Compound  Space group  Theory  Result
cesium magnesium hexacyanoferrate(II)  No. 225  r2SCAN  cell volume 1120 Å³; number of formula units Z 4
Zr<sub>8</sub>Pb<sub>5</sub>C<sub>6</sub>  No. 160  r2SCAN  cell volume V (hexagonal axes, 57 atoms) 1049 Å³